With r2SCAN+U+rVV10 shifted to the HSE06 gap, we obtain for Cl6FeKMn in #149 a refractive index at long wavelengths of 1.82, an electronic permittivity of 3.30, a refractive index at 589 nm of 1.95, a birefringence at long wavelengths of 0.055, a birefringence at 589 nm of 0.137 and an onset of direct absorption at 1 per μm of 2.34 eV.
Calculations on Ca3Cl10Fr4 in #139 with r2SCAN+rVV10 shifted to the HSE06 gap yield a refractive index at long wavelengths of 1.67, an electronic permittivity of 2.79, a refractive index at 589 nm of 1.69, a birefringence at long wavelengths of 0.003, a birefringence at 589 nm of 0.003 and a Abbe number of 48.
With r2SCAN+rVV10 shifted to the HSE06 gap, we obtain for Rb4TlLa3S8 in R-3m a refractive index at long wavelengths of 2.32, an electronic permittivity of 5.37, a refractive index at 589 nm of 2.44, a birefringence at long wavelengths of 0.186, a birefringence at 589 nm of 0.166 and an onset of direct absorption at 1 per μm of 1.34 eV.
Calculations on LiMnF4·H2O in #62 with r2SCAN+U shifted to the HSE06 gap yield a refractive index at long wavelengths of 1.54, an electronic permittivity of 2.36, a refractive index at 589 nm of 1.57, a birefringence at long wavelengths of 0.040, a birefringence at 589 nm of 0.027 and a Abbe number of 23.
Calculations on Br5CuMnTl2 in #36 with r2SCAN+U+rVV10 shifted to the HSE06 gap yield a refractive index at long wavelengths of 2.09, an electronic permittivity of 4.39, a refractive index at 589 nm of 2.17, a birefringence at long wavelengths of 0.034, a birefringence at 589 nm of 0.041 and a Abbe number of 21.
Calculations on CuCo2F9 in C2 with r2SCAN+U shifted to the HSE06 gap yield a refractive index at long wavelengths of 1.78, an electronic permittivity of 3.16, a refractive index at 589 nm of 1.88, a birefringence at long wavelengths of 0.032, a birefringence at 589 nm of 0.035 and a Abbe number of 9.0.
With r2SCAN+rVV10 shifted to the HSE06 gap, we obtain for HfMgSe3 in #36 a refractive index at long wavelengths of 2.72, an electronic permittivity of 7.39, a refractive index at 589 nm of 3.08, a birefringence at long wavelengths of 0.219, a birefringence at 589 nm of 0.410 and an onset of direct absorption at 1 per μm of 2.23 eV.
With r2SCAN+rVV10 shifted to the HSE06 gap, we obtain for C10H13NO4 in #2 a refractive index at long wavelengths of 1.68, an electronic permittivity of 2.82, a refractive index at 589 nm of 1.71, a birefringence at long wavelengths of 0.264, a birefringence at 589 nm of 0.298 and a Abbe number of 30.
With r2SCAN+rVV10 shifted to the HSE06 gap, we obtain for S2Sr3Te in #71 a refractive index at long wavelengths of 2.18, an electronic permittivity of 4.76, a refractive index at 589 nm of 2.30, a birefringence at long wavelengths of 0.008, a birefringence at 589 nm of 0.015 and a Abbe number of 13.
Calculations on Cl6Li2MgPb in #146 with r2SCAN shifted to the HSE06 gap with spin–orbit coupling yield a refractive index at long wavelengths of 1.86, an electronic permittivity of 3.47, a refractive index at 589 nm of 1.91, a birefringence at long wavelengths of 0.021, a birefringence at 589 nm of 0.023 and a Abbe number of 24.
With r2SCAN+rVV10 shifted to the HSE06 gap, we obtain for NaMnScTe3 in Cmcm a refractive index at long wavelengths of 2.91, an electronic permittivity of 8.46, a refractive index at 589 nm of 4.10, a birefringence at long wavelengths of 0.283, a birefringence at 589 nm of 1.332 and an onset of direct absorption at 1 per μm of 1.90 eV.
Calculations on Ga3K2 in #139 with r2SCAN shifted to the HSE06 gap yield a refractive index at long wavelengths of 3.91, an electronic permittivity of 15.3, a refractive index at 589 nm of 5.03, a birefringence at long wavelengths of 0.352, a birefringence at 589 nm of 0.682 and an onset of direct absorption at 1 per μm of 0.97 eV.
With r2SCAN shifted to the HSE06 gap, we obtain for Ca3Ga4O9 in #35 a refractive index at long wavelengths of 1.77, an electronic permittivity of 3.13, a refractive index at 589 nm of 1.80, a birefringence at long wavelengths of 0.033, a birefringence at 589 nm of 0.033 and a Abbe number of 41.
Calculations on C11H12ClF3N2O2RuS in #2 with r2SCAN+rVV10 shifted to the HSE06 gap yield a refractive index at long wavelengths of 1.74, an electronic permittivity of 3.01, a refractive index at 589 nm of 1.77, a birefringence at long wavelengths of 0.125, a birefringence at 589 nm of 0.140 and a Abbe number of 31.
Calculations on BiCsGeI6 in #149 with r2SCAN shifted to the HSE06 gap with spin–orbit coupling yield a refractive index at long wavelengths of 2.33, an electronic permittivity of 5.42, a refractive index at 589 nm of 2.75, a birefringence at long wavelengths of 0.089, a birefringence at 589 nm of 0.297 and an onset of direct absorption at 1 per μm of 2.21 eV.
Calculations on NpIBr6 in C2/m with r2SCAN+rVV10 shifted to the HSE06 gap yield a refractive index at long wavelengths of 2.19, an electronic permittivity of 4.78, a refractive index at 589 nm of 2.49, a birefringence at long wavelengths of 0.612, a birefringence at 589 nm of 0.914 and an onset of direct absorption at 1 per μm of 1.69 eV.